First-principles data

Calculations on RbNaCu$_2$O$_4$ (Cmmm, no. 65) with HSE yield a bulk modulus calculated with the HSE06 hybrid functional of 39 GPa, a shear modulus calculated with the HSE06 hybrid functional of 22 GPa and a HSE06 Young's modulus of 57 GPa.